Sc2CaO4 (Pnma), evaluated at temperature T = 600 K; r2SCAN; phonon frequency at which cumulative κ_lat reaches 50% of the total: 106 cm⁻¹; phonon frequency at which cumulative κ_lat reaches 90% of the total: 299 cm⁻¹